Hf4Ni3P8 (P-4m2); DFT (r2SCAN); shortest Ni–P bond length 2.18 angstrom; distance between nearest phosphorus atoms 2.53 angstrom; shortest Hf–P bond length 2.71 angstrom
tantalum zinc aluminum germanide Ta₂Zn₃Al₁₄Ge (R3̄m); DFT (r2SCAN); wavenumber of the lowest optical phonon at the Γ point 17 cm⁻¹; highest Γ-point phonon frequency without LO–TO splitting 356 cm⁻¹
C12H15NOS (P-1); r²SCAN+rVV10; mean Bader basin volume V_Bader of C 9.8 Å3; mean Bader basin volume V_Bader of H 6.1 Å3; mean Bader basin volume V_Bader of O 17.3 Å3; mean Bader basin volume V_Bader of N 12.5 Å3; mean Bader basin volume V_Bader of S 25.1 Å3
cesium sodium bromide Cs₅NaBr₆ (C2/m); r²SCAN+rVV10; cell volume per atom 43.0 Å3/atom
amorphous Si38B34Al28 oxide; r²SCAN+rVV10 (remark: a learned potential made the glass); mass per unit volume 2.188 g/cm³; E 54.524 GPa; average cation coordination 3.716; mean bond distance 1.596 angstrom; energy of formation ΔE_f -2.844 eV per atom
gadolinium technetium rhodium silicide GdTcRhSi₂ (I4̄m2); DFT (r2SCAN); net magnetization 1.48 μB/atom
zirconium antimonide Zr₃Sb (I4̄); DFT (r2SCAN); compression modulus 110 GPa
Zr4Mo3Tc5 (P-6m2); DFT (r2SCAN); ΔH_f -0.26 eV per atom